DFT results

Zr5Ni intermetallic [Cm]; r²SCAN; unit cell volume (12 atoms): 253.4 Å³
Tl2Se2S [Cmc21]; r2SCAN+rVV10; unit cell volume (Z = 4): 565.6 Å³; volume per atom: 28.28 Å³
ZrSc2Fe3Pt6 intermetallic [C2/m]; HISS; unit cell volume: 376.9 Å³; number of formula units Z: 2; volume per atom: 15.70 Å³
Be2AsN3 [Cmc21]; HSE06; unit cell volume: 204.0 Å³; number of atoms in the cell: 24
In2SiO5 [Cmcm]; PET-OMAD-S (machine-learned potential); unit cell volume: 389.8 Å³; number of formula units Z: 4
ScYAlN3 [P3m1]; MACE-MPA-0 (machine-learned potential); unit cell volume: 69.32 Å³; number of formula units Z: 1
pyrite-type MgTe2 [Pa-3]; PBEsol; unit cell volume (12 atoms): 341.7 Å³
Li2Au3Tl2 intermetallic [P6/mmm]; r²SCAN; unit cell volume: 149.0 Å³; number of atoms in the cell: 7
AlInW2O8 (aluminum indium tungsten oxide) [P-3m1]; r²SCAN; unit cell volume: 196.2 Å³; number of formula units Z: 1
Li2MgIn [Fm-3m]; r²SCAN; unit cell volume: 297.3 Å³; number of atoms in the cell: 16
Ag3Cd3In intermetallic [I4mm]; r²SCAN; unit cell volume: 274.8 Å³; number of atoms in the cell: 14
CdZrF6 (cadmium zirconium fluoride) [Fm-3m]; r2SCAN+rVV10; unit cell volume (Z = 4): 601.1 Å³
V5Te2 (vanadium telluride) [I4/mmm]; vdW-DF3-opt1; unit cell volume: 240.5 Å³; number of formula units Z: 2
Ti2SiGe3 [C2]; PET-MAD-S 1.6 (machine-learned potential); unit cell volume (12 atoms): 184.2 Å³
Cu3Sn intermetallic [Pm-3m]; LDA; unit cell volume: 53.50 Å³; number of formula units Z: 1
Ni5Ag intermetallic [P4/mmm]; EAM (force field); unit cell volume (Z = 1): 72.77 Å³